Computed values

lithium manganese gallium arsenide (LiMn2Ga2As4) (C2, #5) by r²SCAN → cell volume (18 atoms) 389.5 Å³, volume per atom 21.64 Å³
Ge6SSe2Te3 (C2/m, #12) by r²SCAN → cell volume 572.7 Å³, number of formula units Z 2
Mg-Ag compound Mg5Ag3 (Cmmm, #65) by PET-MAD-S 1.6 (machine-learned potential) → unit cell volume 301.7 Å³, number of formula units Z 2
Bi4Cl4SSe3 (Pm, #6) by MACE-MPA-0+D3(BJ) (machine-learned potential) → cell volume V 330.0 Å³, number of formula units Z 1
LiY7Ir16O48 (Cm) by r²SCAN → volume of the conventional unit cell 1773 Å³, number of formula units Z 2
P2Ru2Se (Cmmm, #65) by r2SCAN+rVV10 → unit cell volume 152.1 Å³, number of formula units Z 2, volume per atom 15.21 Å³
H2K3NpO6 (Pccn, #56) by r²SCAN → unit-cell volume 718.1 Å³, number of formula units Z 4
Ti-Nb-Co-Al compound TiNb3Co8Al4 (Pm-3m, #221) by MACE-MPA-0 (machine-learned potential) → unit-cell volume 205.6 Å³, number of formula units Z 1
Ga5N4Sb (R3m, #160) by r²SCAN → unit cell volume (hexagonal axes, 30 atoms) 439.3 Å³
potassium gallium tin selenide (KGaSnSe4) (I222, #23) by LDA → cell volume V (14 atoms) 395.8 Å³, volume per atom 28.27 Å³
Zr-Ir-Ga compound Zr4IrGa (I422, #97) by PBEsol → unit cell volume (Z = 2) 233.3 Å³
cubic BaO3Sn (Pm-3m, #221) by PBE+SOC → unit cell volume (Z = 1) 73.37 Å³
Ag2PS5 (Cm) by r2SCAN+rVV10 → cell volume V 350.7 Å³, number of formula units Z 2
C11H8Br2 (P-1, #2) by r2SCAN+rVV10 → cell volume 470.0 Å³, number of atoms in the cell 42, volume per atom 11.19 Å³
Fe3O8 (R-3m, #166) by r2SCAN+U → unit cell volume (hexagonal axes, 33 atoms) 357.4 Å³
scandium telluride (Sc2Te3) (C2/m, #12) by r2SCAN+rVV10 → unit-cell volume 593.2 Å³, number of formula units Z 4, volume per atom 29.66 Å³
titanium silicide (TiSi) (Cmmm, #65) by PBEsol → volume of the unit cell 56.85 Å³, number of formula units Z 2, volume per atom 14.21 Å³
beta′-MoO3 (P21/c) by PET-MAD-S 1.6 (machine-learned potential) → unit-cell volume (Z = 8) 428.9 Å³
Pd-Ag-Ga compound PdAg2Ga (Fmmm, #69) by PET-OMat-S (machine-learned potential) → conventional cell volume 531.1 Å³, number of atoms in the cell 32
barium copper silver oxide (Ba3Cu2AgO6) (C2/m, #12) by r2SCAN+rVV10 → volume of the unit cell 370.4 Å³, number of atoms in the cell 24
hcp Mg (P63/mmc) by r²SCAN → unit cell volume (2 atoms) 44.87 Å³
ZrSnO4 (Pnc2) by rigid-ion Morse (force field) → volume of the unit cell 147.0 Å³, number of formula units Z 2
hafnium vanadium oxide (HfV4O12) (Pbcn, #60) by r²SCAN → unit cell volume (68 atoms) 1266 Å³
Bi6Cu3S10I (Pnma) by HSE06+D3 → unit cell volume (Z = 4) 1808 Å³
iron zinc boride (Fe3ZnB2) (C2/m, #12) by r²SCAN → unit-cell volume 231.1 Å³, number of atoms in the cell 24
zirconium nickel silicide (ZrNiSi3) (Cmmm, #65) by HISS+SOC → cell volume V 292.7 Å³, number of formula units Z 4
zinc-blende OZn by r2SCAN+rVV10 → conventional cell volume (8 atoms) 93.52 Å³
niobium chromium ruthenium carbide (Nb5CrRu10C4) (P4/m, #83) by PBE → volume of the unit cell (20 atoms) 263.0 Å³
SSn2Te (P4/mmm, #123) by PBEsol → cell volume V (4 atoms) 115.5 Å³
nickel phosphide (NiP2) (Pnnm, #58) by r²SCAN → conventional cell volume (Z = 2) 82.32 Å³
HRbS (P21/m, #11) by PBEsol → volume of the unit cell (6 atoms) 153.0 Å³
barium strontium sulfide (BaSr2S3) (C2/m, #12) by PBEsol+SOC → unit-cell volume (24 atoms) 679.0 Å³